Formula, Space group, System, experiment, Method, Remark, Result
SrHfO3, Cmcm, "(001) surface, ending in Sr2O2 over O, from the bulk band edges", -, r²SCAN, -, VBM depth below vacuum 4.34 eV
SrHg(110) contact to AlGaN2(100) [wurtzite (11-20)], -, -, -, r²SCAN+rVV10 with HSE06 band edges, this method failed a lab check: a barrier's change between two metals on one substrate, electron barrier height 1.66 eV; hole barrier height 2.72 eV
Ag3Zn12Al, "P4/mmm, no. 123", -, -, r²SCAN, -, interband ε_2 at 0.5 eV 106; interband ε_2 at 0.75 eV 95; interband ε_2 at 1 eV 65; interband ε_2 at 1.25 eV 37; interband ε_2 at 1.5 eV 22; interband ε_2 at 2 eV 12
stibivanite (VSb2O5), "C2/c, no. 15", -, -, r²SCAN+U, -, 2p-projected electron count per O site in the occupied bands 4.9; mean energy of the filled oxygen 2p states measured from the valence band edge -4.03 eV
BaSr8As6, "R-3, no. 148", -, -, r²SCAN+rVV10, -, shear modulus 12.9 GPa; Young's modulus (Y) 33.4 GPa; Poisson's ratio 0.29; mass density 4.31 g/cm³; bulk modulus 14.6 GPa; elastic anisotropy (universal index) 16
CsNa2BO3, "Pmmn, no. 59", holes, -, HSE06 + SOC, -, maximum power factor divided by relaxation time at 300 K 20 ×10¹⁰ W/(m K² s); maximum power factor divided by relaxation time at 600 K 31 ×10¹⁰ W/(m K² s); maximum power factor divided by relaxation time at 900 K 32 ×10¹⁰ W/(m K² s)
Ca3PdAg2, "Cmmm, no. 65", -, -, r²SCAN, -, 400–700 nm absorption cross section per volume of a sphere in water in the small-particle limit 47 μm²/μm³; 700–1350 nm absorption cross section per volume of a sphere in water in the small-particle limit 5.0 μm²/μm³
K3Cl2Br, "P-3m1, no. 164", -, -, PET-OMAD-S+D3(BJ) (machine-learned potential), -, mean atomic volume 30.0 A^3/atom
VHfTaS6, "R-3, no. 148", "R-3-type order, 0% pairs of dissimilar atoms", -, r²SCAN+D3(BJ), -, mass density 5.607 g/cm³; nearest-neighbor distance averaged over all atoms 2.445 Å; lattice parameter a 5.975 Å; cell length c 34.64 Å
Sr2Mg12Sn7, "P-6, no. 174", -, -, r²SCAN, -, "intraband plasma frequency 1.32 eV; rms electron group velocity at E_F 3.23 ×10⁵ m/s; ρ·λ 101 ×10⁻¹⁶ Ω m²; ω_p,min 0.73 eV; maximum plasma frequency 2.04 eV; ρ_0λ along the best axis 47.6 ×10⁻¹⁶ Ω m²"
SrPt2ZnAl, "I-4m2, no. 119", -, -, r²SCAN, -, reflectance trough wavelength 690 nm; reflectivity at the dip 60 %
La2AgP2O, "C2/m, no. 12", -, -, r²SCAN, -, E above hull 6 meV atom⁻¹; cohesive energy of the solid 5.27 eV atom⁻¹; mass density 6.05 g/cm³
AgScSe2, "P-3m1, no. 164", "neodymium incorporated on the silver sublattice, at the allowed chemical potentials that minimize its formation energy", -, r²SCAN with HSE06 band edges, further charges may be stable, formation energy (E_F = E_g/2) 1.66 eV
trigonal Te, "P3_121, no. 152", hydrogen at an interstitial site, -, HSE06, -, donor level (0/1+) above E_v 0.56 eV; acceptor level (1-/0) above E_v 0.61 eV
CaIn2PbI3Br3, "P1, no. 1", -, -, PBEsol, -, average high-frequency dielectric constant 5.040; n_∞ (orientational average) 2.245
As2Se2S, R-3m, -, "As2Se2S (amorphous): optical gap = 1.62 eV (298 K, photon energy where absorption coefficient is about 8 cm-1, optical transmission)", HSE06, -, computed electronic band gap 0.86 eV